First-principles data

Compound  Space group  System  Theory  Result
tetragonal Ag1 Bi1 Cr2 O8  I-4, No. 82  -  r2SCAN  n (E ⊥ c) 2.668; refractive index n_c (E ∥ c) 2.488
orthorhombic Al10 Co2 Y1  Cmcm, No. 63  (001) slab, terminated by half a layer of Al over Al and Co2Al2 and, on the other side, terminated by half a layer of Al over YAl4  r2SCAN  average surface energy of the two slab faces 1.22 J m⁻²; directionally averaged mean tensile surface stress f 2.4 N/m
orthorhombic Ce1 Ga1 Pt1  Pnma, No. 62  -  r2SCAN  Ce 5d PDOS per atom integrated over occupied states 2.2; centroid of the occupied Ce 5d PDOS (E_F = 0) -2.79 eV; Ce 4f PDOS per atom integrated over occupied states 1.2; centroid of the occupied Ce 4f PDOS (E_F = 0) -0.31 eV; Pt 5d PDOS per atom integrated over occupied states 8.9; centroid of the occupied Pt 5d PDOS (E_F = 0) -3.61 eV
orthorhombic Ba1 Ge2 Pt1  Cmcm, No. 63  -  r2SCAN  wavelength of the dip in reflectivity 390 nm; reflectance at the local minimum of the reflection spectrum 38 %